- cubic BeTe(110) covered by monoclinic Ga2O3(100): r2SCAN+rVV10 with HSE06 band edges valence offset (film less substrate) -3.36 eV, conduction offset (film less substrate) -1.58 eV
- Bi3GaS3Te2Se [Pm, #6]: LAK (remark: doubtful) mean electron effective mass 0.39 electron masses